Calculated properties

Mg4PdGa in C2/c was studied in r2SCAN, where its unit-cell volume (Z = 4) equals 486.2 Å³ and its volume per atom equals 20.26 Å³.